Calculations on SnGeSi6 (space group I-4) with PBEsol yield a unit cell volume of 349.9 Å³ and a number of formula units Z of 2.

With r2SCAN, we obtain for WIr2B6 (space group Cmcm) a conventional cell volume of 333.0 Å³ and a number of formula units Z of 4.

Calculations on ε-iron monosilicide with r2SCAN yield a unit cell volume of 85.35 Å³, a number of atoms in the cell of 8 and a volume per atom of 10.67 Å³.

With vdW-DF-cx, we obtain for Mg2AgAu (space group P4/mmm) a volume of the unit cell of 70.95 Å³ and a number of atoms in the cell of 4.

With HSE06, we obtain for LuS2 (space group P21/c) a unit-cell volume (Z = 4) of 230.4 Å³.

Calculations on titanium monoxide (space group P-62m) with MACE-MPA-0 (machine-learned potential) yield a cell volume (Z = 3) of 61.82 Å³.

Calculations on GaBiO4 (space group Cmmm) with PBEsol+D3(BJ) yield a volume of the unit cell of 141.5 Å³, a number of atoms in the cell of 12 and a volume per atom of 11.79 Å³.

With MACE-MPA-0 (machine-learned potential), we obtain for ferroelectric lithium tantalate (space group R3c) a volume of the unit cell (hexagonal axes) of 326.0 Å³ and a number of formula units Z of 6.